GaAl4As2Bi3 (space group I-4m2)
functional: r2SCAN
min. optical phonon freq. at Γ (imag. as negative): 35.59 cm^-1
α<sub>V</sub>/3 (300 K): 4.794 ×10⁻⁶ K⁻¹
Grüneisen γ(300 K): 0.573
heat capacity C<sub>p</sub> at 300 K: 230.3 J/(mol K)
S at 298.15 K: 355.7 J/(mol K)